First-principles data

Within r2SCAN meta-GGA, Ba2BiMgO6 (Fm-3m) is found to have a Re ε_r at 633 nm wavelength of 2.8 and an imaginary permittivity ε″ at 633 nm of 0.14.

Sn substituting for In in AuCuIn (I4mm) (11.1% Sn) was studied in MS-PBEl, where its electronic DOS in a window of about ±0.4 eV centered on the Fermi energy equals 0.305 states/eV per atom.

BaIn4Ga (Cmcm, #63) was studied in r2SCAN meta-GGA, where its elastic modulus c44 equals 3.6 GPa, its elastic modulus c55 equals 9.4 GPa and its elastic modulus c66 equals 12.0 GPa.

Within SCAN, MoFe3Si2 (P4/mmm) (-0.8% uniaxial strain along [001]) is found to have an electronic DOS in a window of about ±0.2 eV centered on the Fermi energy of 0.397 states/eV per atom.

Zr substituting for Sr (4-fold site) in Sr3Mg2 (P4/mbm) (1 in 18) was studied in PET-OMat-S (machine-learned potential), where its substitution energy equals 2.12 eV.

Within r2SCAN+U, NiRhCm2O6 (P2_1/c, #14) is found to have a density of states at the Fermi energy of 0.46 per eV per atom.

Within r2SCAN meta-GGA, PdAl5 (I4/mcm, #140) is found to have a plasma energy of 4.21 eV, a √⟨v_F²⟩ of 7.43 ×10⁵ m/s, a ρλ of 21.6 ×10⁻¹⁶ Ω m², an ω_p,min of 3.50 eV, a maximum Drude plasma frequency of 5.36 eV and a ρλ product along the best axis of 13.9 ×10⁻¹⁶ Ω m².

SrPd2Sn (Pnma, #62) was studied in r2SCAN meta-GGA, where its volume-normalized absorption cross section of a small nanosphere in water (400–700 nm) equals 21 μm²/μm³ and its volume-normalized absorption cross section of a small nanosphere in water (700–1350 nm) equals 7.8 μm²/μm³.